compound	symmetry	method	energy above the convex hull [meV per atom]	cohesive energy Ec [eV/atom]	density [g/cc]	formation energy per atom including spin-orbit coupling [eV/atom]
tetragonal Tl2TiI5Br	I4mm	r2SCAN+rVV10	33	2.89	5.94	-0.794
monoclinic Tl2CeAg2Te4	C2/m	r2SCAN+rVV10	2	3.49	7.77	-0.638